Simulation summary

monoclinic strontium dioxide (SrO$_{2}$) (#15) by PET-OMat-S (machine-learned potential) -> unit cell volume (Z = 4) 187.6 Å³
monoclinic LaBiO$_{4}$ (#15) by TM -> unit-cell volume (24 atoms) 356.4 Å³
rhombohedral ScGaSe₂Te (R3m, No. 160) by r2SCAN+D3(BJ) -> cell volume V (hexagonal axes) 366.1 Å³, number of atoms in the cell 15, volume per atom 24.41 Å³
cubic silver(I) hexafluorophosphate (AgPF$_{6}$) (#225) by DFT-LDA -> conventional cell volume 496.0 Å³, number of formula units Z 4
trigonal W$_{9}$Si$_{18}$N$_{36}$F (#156) by r²SCAN -> unit cell volume 766.1 Å³, number of atoms in the cell 64
TiV2B6 (P6/mmm) by r²SCAN -> unit cell volume (Z = 1) 71.91 Å³
trigonal KLaCu$_{2}$Sb$_{2}$ (#164) by r²SCAN -> unit cell volume (Z = 1) 163.0 Å³
triclinic Mn$_{16}$PtCr$_{7}$O$_{32}$ (#2) by HSE -> conventional cell volume 614.9 Å³, number of formula units Z 1
Nb2Ni3Al (P63/mmc) by r²SCAN -> volume of the unit cell (12 atoms) 159.6 Å³
rhombohedral CdHg$_{2}$ZnTe$_{4}$ (#160) by MACE-MPA-0 (machine-learned potential) -> unit cell volume (hexagonal axes) 842.4 Å³, number of formula units Z 3
rhombohedral Cd₄SSeTe₂ (R3m, No. 160) by PET-OMat-S+D3(BJ) (machine-learned potential) -> unit cell volume (hexagonal axes) 735.5 Å³, number of formula units Z 3
Al (Fm-3m) by GGA-PBEsol -> volume of the conventional unit cell 64.66 Å³, number of atoms in the cell 4
rhombohedral titanium(III) nitride (TiN) (#160) by r2SCAN-L -> cell volume V (hexagonal axes, 12 atoms) 115.9 Å³
orthorhombic K$_{3}$AuH$_{4}$O$_{4}$ (#44) by SevenNet-l3i5 (machine-learned potential) -> unit cell volume (Z = 2) 337.9 Å³, volume per atom 14.08 Å³
V3WGe8 (Immm) by GGA-PBEsol -> unit-cell volume 347.8 Å³, number of formula units Z 2
orthorhombic SrGeOSe$_{2}$ (#19) by r²SCAN -> cell volume V (20 atoms) 498.4 Å³